At the PBEsol level, In3AlAs2Sb2 in Pmm2 shows a unit cell volume of 238.9 Å³, a number of formula units Z of 1 and a volume per atom of 29.87 Å³.
According to LDA, CdBiSbF8 in Cm (remark: doubtful: it relaxed to a cell whose proportions differ from the given one's by over 8%) has a unit cell volume (22 atoms) of 299.1 Å³.
According to HSE06, RuOs2Al2Ge3 in P-4n2 has a unit cell volume (32 atoms) of 469.1 Å³.
At the SevenNet-l3i5 (machine-learned potential) level, TaMoMn in Imma shows a unit cell volume (Z = 4) of 184.0 Å³.
According to r2SCAN, Ra4La2RuSbO12 in R-3m has a unit cell volume (hexagonal axes, Z = 3) of 985.8 Å³.
At the r2SCAN level, GaGeP in P3m1 shows a unit cell volume (Z = 2) of 126.8 Å³ and a volume per atom of 21.13 Å³.
At the rev-vdW-DF2 level, CuBiS2 in P3m1 shows a unit cell volume of 93.48 Å³ and a number of formula units Z of 1.
According to SevenNet-0 (machine-learned potential), KAuO in P63/mmc has a unit cell volume of 126.6 Å³ and a number of formula units Z of 2.
According to r2SCAN, CaZnPH in P63mc has a unit cell volume (8 atoms) of 132.8 Å³ and a volume per atom of 16.60 Å³.
At the r2SCAN level, Li2TaVS4 in P-6m2 shows a unit cell volume (8 atoms) of 122.8 Å³.
At the rev-vdW-DF2 level, SnSe3 in Cmcm shows a unit cell volume (Z = 4) of 391.4 Å³.
According to rVV10, MgCrCo2B4 in Pmmm has a unit cell volume (Z = 1) of 72.80 Å³.
At the r2SCAN level, Sr2Y2AgAuSe2Te4 in Amm2 shows a unit cell volume (Z = 2) of 694.0 Å³.
At the PET-MAD-S 1.6 (machine-learned potential) level, SiSn in R3m shows a unit cell volume (hexagonal axes) of 1141 Å³ and a number of formula units Z of 21.
According to r2SCAN, LaCu3 in R-3m has a unit cell volume (hexagonal axes) of 607.7 Å³ and a number of formula units Z of 9.
According to PBEsol, sodium zinc arsenate in I-4 has a unit cell volume of 201.1 Å³ and a number of formula units Z of 2.
At the SevenNet-l3i5 (machine-learned potential) level, CrRu2Sn in R-3m shows a unit cell volume (hexagonal axes) of 182.4 Å³ and a number of atoms in the cell of 12.
According to r2SCAN, KMg2AlF8 in C2/m has a unit cell volume of 317.8 Å³ and a number of atoms in the cell of 24.
At the MACE-MPA-0 (machine-learned potential) level, LiN3 in R-3m shows a unit cell volume (hexagonal axes, 12 atoms) of 146.0 Å³.
At the r²SCAN+D4 level, Bi2Ge3Te6 in R3m shows a unit cell volume (hexagonal axes, 33 atoms) of 1023 Å³.
According to AM05, PtSnS in Pca21 has a unit cell volume (Z = 4) of 230.4 Å³.
According to r²SCAN+rVV10, PbPtO4 in C2/m has a unit cell volume of 148.9 Å³ and a number of atoms in the cell of 12.
According to HSE06, Cd2Hg2ZnSe5 in Cm has a unit cell volume of 558.0 Å³, a number of formula units Z of 2 and a volume per atom of 27.90 Å³.
According to r2SCAN, Ca2Cu4SiAs3 in P-4m2 has a unit cell volume of 170.9 Å³ and a number of atoms in the cell of 10.
According to PBEsol, In5Ga2AlN8 in P3m1 has a unit cell volume of 219.9 Å³ and a number of formula units Z of 1.
According to PBE, MoFe4Si3 in Im-3m has a unit cell volume (Z = 2) of 182.9 Å³ and a volume per atom of 11.43 Å³.
At the r2SCAN level, LiTaIr2 in Fm-3m shows a unit cell volume of 228.8 Å³ and a number of formula units Z of 4.
At the r²SCAN+U+rVV10 level, Na2Ag2MnCl6 in C2/m shows a unit cell volume of 486.2 Å³ and a number of atoms in the cell of 22.
According to r²SCAN+D4, BiBr3 in P21/c has a unit cell volume of 523.0 Å³, a number of atoms in the cell of 16 and a volume per atom of 32.69 Å³.
According to r2SCAN, YSc2Fe9 in R-3m has a unit cell volume (hexagonal axes) of 529.2 Å³ and a number of atoms in the cell of 36.
According to PBE, Mg2CuZnO4 in R3m has a unit cell volume (hexagonal axes, Z = 3) of 235.2 Å³ and a volume per atom of 9.799 Å³.
According to HSE06+D3, krypton in Im-3m has a unit cell volume of 115.1 Å³ and a number of atoms in the cell of 2.